Simulation summary

- MnPdAgIn (F-43m): MACE-MPA-0 (machine-learned potential) cell volume (Z = 4) 277.4 Å³
- alpha-quartz SiO2: non-SCC DFTB (tight binding) cell volume 110.6 Å³, number of formula units Z 3
- rhombohedral Ta2CoAl3 (R-3m, #166): rVV10 cell volume (hexagonal axes, Z = 3) 268.5 Å³
- tetragonal Ta2MoPd9 (P4/mmm, #123): SevenNet-l3i5 (machine-learned potential) cell volume 187.1 Å³, number of formula units Z 1
- Mg3Au (I4/mmm): GGA-PBEsol cell volume (8 atoms) 148.8 Å³
- orthorhombic Al2B2N3As (Amm2, #38): GGA-PBE cell volume (16 atoms) 202.1 Å³
- monoclinic La2Ag2Ga3 (C2/m, #12): r2SCAN meta-GGA cell volume (Z = 2) 312.8 Å³
- CuAu-ordered GaP0.5As0.5 (P-4m2, #115): PET-OMAD-S (machine-learned potential) cell volume (4 atoms) 85.47 Å³, volume per atom 21.37 Å³
- C14 ZrFe2 (P63/mmc): r2SCAN meta-GGA cell volume 180.0 Å³, number of formula units Z 4
- monoclinic Hg8Cd7PdO16 (C2/m, #12): HSE06 hybrid DFT cell volume (64 atoms) 1053 Å³
- trigonal ordered Ga0.5In0.5Se0.5S0.5 (P3m1, #156): r2SCAN+D3(BJ) cell volume (4 atoms) 101.7 Å³, volume per atom 25.43 Å³
- Ba2CaTa3O9 (P-3m1): GGA-PBEsol cell volume (15 atoms) 199.5 Å³
- tetragonal Sr2MnVO6 (P4/mmm, #123): GGA-PBEsol cell volume (Z = 1) 110.1 Å³
- tetragonal RhPdCu6 (P4/mmm, #123): GAM cell volume 106.5 Å³, number of atoms in the cell 8
- trigonal SnMg7S6Se2 (P3m1, #156): GGA-PBEsol cell volume (16 atoms) 391.9 Å³
- AuAg2Bi2 (Cmce): GGA-PBEsol cell volume (Z = 4) 451.1 Å³
- cubic MoCu3 (Fm-3m, #225): EAM (force field) cell volume (16 atoms) 216.6 Å³, volume per atom 13.54 Å³
- monoclinic Nb3Se4 (C2/m, #12): r2SCAN meta-GGA cell volume (14 atoms) 286.7 Å³
- rhombohedral Sn2SSe (R-3m, #166): PET-OMat-S (machine-learned potential) cell volume (hexagonal axes) 316.4 Å³, number of formula units Z 3, volume per atom 26.36 Å³
- cubic AgPbBi3Te3 (Pm-3m, #221): r2SCAN+rVV10 cell volume 250.3 Å³, number of atoms in the cell 8
- trigonal ordered Cd0.2Zn0.8S (P3m1, #156): r2SCAN meta-GGA cell volume 413.4 Å³, number of atoms in the cell 20
- trigonal Na11Li3Co2O9 (P3, #143): PBE+U cell volume (Z = 1) 336.5 Å³
- hexagonal Zn2Sb (P63/mmc, #194): MACE-MPA-0 (machine-learned potential) cell volume (6 atoms) 126.5 Å³
- tetragonal AuCu2In2 (I4mm, #107): r2SCAN meta-GGA cell volume (10 atoms) 177.5 Å³, volume per atom 17.75 Å³
- orthorhombic LaFe5P3 (Cmcm, #63): r2SCAN meta-GGA cell volume 518.8 Å³, number of formula units Z 4
- cubic Pd3Rh (Pm-3m, #221): GGA-PBEsol cell volume (Z = 1) 57.12 Å³
- In3GaAl2P6 (C222): r2SCAN meta-GGA cell volume (Z = 2) 549.6 Å³, volume per atom 22.90 Å³
- rhombohedral Al2AsSb (R3m, #160): PBE+D3(BJ) cell volume (hexagonal axes) 310.7 Å³, number of formula units Z 3
- tetragonal BaGa2GeTe5 (I-4, #82): r2SCAN meta-GGA cell volume 2808 Å³, number of formula units Z 8
- In2AgAu3Sn3 (P3m1): SevenNet-0 (machine-learned potential) cell volume (Z = 1) 221.9 Å³
- monoclinic W2O5 (C2/c, #15): r2SCAN+U cell volume (28 atoms) 329.6 Å³, volume per atom 11.77 Å³
- hexagonal MgPdSn (P-62m, #189): r2SCAN meta-GGA cell volume (Z = 3) 169.9 Å³